First-principles data

* BaZrN2(001) (P4/nmm) with a BiSe2(100) (C2/m) overlayer: r²SCAN+rVV10 shortest interatomic distance across the interface 2.21 Å, interface dipole potential 2.54 eV
* Si2N2O(110) (Cmc21) with a SrPd5(11-21) (P6/mmm) overlayer: r²SCAN+rVV10 shortest interatomic distance across the interface 2.13 Å, interface dipole potential -1.18 eV